First-principles data

| compound | symmetry | system | functional | mean lattice thermal conductivity at 300 K by the Boltzmann equation in a learned potential [W/(m K)] | lattice thermal conductivity in its best direction at 300 K by the Boltzmann equation in a learned potential [W/(m K)] | lattice thermal conductivity in its worst direction at 300 K by the Boltzmann equation in a learned potential [W/(m K)] | ratio of the best direction's lattice thermal conductivity to the worst's at 300 K by the Boltzmann equation in a learned potential | mean lattice thermal conductivity with one isotope of each element at 300 K by the Boltzmann equation in a learned potential [W/(m K)] | mean width of the phonons, as a share of their frequency, at 300 K by the Boltzmann equation in a learned potential [%] | experiment |
|---|---|---|---|---|---|---|---|---|---|---|
| HfO$_2$ (hafnia) | Pbcn, No. 60 | temperature: 300, grain: 20 | Boltzmann equation in PET-MAD, on a structure that the potential relaxed and DFT didn't | 12.55 | 14.46 | 8.76 | 1.65 | 12.60 | 1.40 | HfO2 (phase not stated): thermal conductivity 1.14 W/(m K) (298 to 698 K) |